First-principles data

Compound  Case  Functional  Remark  Result
a-Al₄₀O₆₀  Sr-on-Al substitution, averaged over sites, Fermi level at the valence band maximum, both Sr and Al referenced to their fcc phases  r²SCAN  the same calculation in HSE06 failed its lab check; a learned potential made the glass  formation energy (charge 0) 3.90 eV; formation energy (charge -1) 4.25 eV
a-Sr₂₀Ti₂₀O₆₀  N at an interstitial site, averaged over sites, E_F = E_VBM, relative to N₂ molecules  r²SCAN  the same calculation in HSE06 failed its lab check; a learned potential made the glass  formation energy (charge +1) 1.39 eV; formation energy (charge 0) 3.00 eV; formation energy (charge -1) 4.98 eV; formation energy (charge -2) 7.79 eV; formation energy (charge -3) 9.96 eV
amorphous Al2SiO5  interstitial H, mean over sites, Fermi level at the valence band's top, against H2 molecules  HSE06  this method failed its lab check; a learned potential made the glass; HSE06 spreads holes too much in silica  formation energy (charge +1) -3.10 eV; formation energy (charge 0) 1.99 eV; formation energy (charge -1) 4.64 eV
a-Si₄₀N₄₀O₂₀  Si on the O site, site-averaged, E_F at the VBM, chemical potentials referenced to elemental Si and molecular O₂  r²SCAN  the same calculation in HSE06 failed its lab check in oxides; a learned potential made the glass  formation energy (charge +2) 5.51 eV; formation energy (charge +1) 6.50 eV; formation energy (charge 0) 7.78 eV; formation energy (charge -1) 10.46 eV; formation energy (charge -2) 13.37 eV